crystal	symmetry	theory	result
Ca-Pd-Au compound Ca3Pd2Au7	R-3m	r²SCAN	cell volume (hexagonal axes, 36 atoms) 730.1 Å³
A15 Ta3Sn	-	GGA-PBE	unit-cell volume (8 atoms) 151.7 Å³; volume per atom 18.96 Å³
CoNiCu	P3m1	EAM (force field)	unit cell volume 33.78 Å³; number of formula units Z 1
CSi2Ge2	Cm	GGA-PBEsol	conventional cell volume (20 atoms) 332.8 Å³